Calculated properties

[DFT-PBEsol] LuMn2Ge2 (I4/mmm): current-weighted carrier mean free path ℓ (300 K) = 2.8 nm, current spin polarisation magnitude abs(P) = 0.0 %
[DFT-PBEsol] GaCo₅ (C2/m, #12): current-weighted carrier mean free path ℓ (300 K) = 25 nm, spin polarisation of the current towards the majority spin = 90 %
[DFT-PBEsol] FeCo5Ga4 (P4/mmm): current-weighted carrier mean free path ℓ (300 K) = 19 nm, spin polarisation of the current towards the majority spin = 38 %